First-principles data

Crystal	Symmetry	Case	Theory	Remark	Result
Cu₂NpIrO₈	Cmmm	-	r2SCAN+U	-	formation energy from the elements -1.5 eV/atom
YSi(001) (Cmcm)/Cu₂ZnGeS₄(001) (I4̄2m) stack	-	-	r2SCAN+rVV10 with HSE06 band edges	this method failed a lab check: a barrier's change between two metals on one substrate	φ_Bn 0.663 eV; φ_Bp 0.998 eV
rhombohedral ErOF	-	-	DFT (r2SCAN)	-	B/G 2.12; longitudinal speed of sound 5.41 km/s; shear wave velocity 2.91 km/s; average sound velocity 3.25 km/s; Debye temperature 416 K; minimum phonon thermal conductivity 1.2 W m⁻¹ K⁻¹
Ca3Cu2Zn2Si4	Immm	-	DFT (r2SCAN)	-	bulk elastic modulus 75 GPa
MgInAlO₄	P4₁22	-	DFT (r2SCAN)	-	electron band mass 0.33 m_e
Mg3Hf2ZrN6	C2/m	-	DFT (r2SCAN)	-	shear elastic modulus 140 GPa; modulus of elasticity in tension 339 GPa; negative ratio of transverse to axial strain 0.21; volumetric mass density 7.41 g/cm^3; K 193 GPa; universal anisotropy index A^U 0.71
K₂UOSe₃	Immm	-	r2SCAN+rVV10	-	energy above the ground-state hull 89 meV/atom; E_coh per atom 4.43 eV/atom; volumetric mass density 4.87 g/cm^3; formation energy E_f calculated with spin–orbit coupling (SOC) -1.770 eV/atom
monoclinic ZrO₂	P2₁/c	Sr-on-Zr substitution next to an O vacancy	hybrid DFT (HSE06)	-	E_bind (isolated defects minus complex) for Sr_Zr²⁻ + V_O²⁺ → (Sr_Zr–V_O)⁰ 1.70 eV; E_bind (isolated defects minus complex) for Sr_Zr²⁻ + V_O⁺ → (Sr_Zr–V_O)⁻ 1.06 eV; E_bind (isolated defects minus complex) for Sr_Zr²⁻ + V_O⁰ → (Sr_Zr–V_O)²⁻ 0.27 eV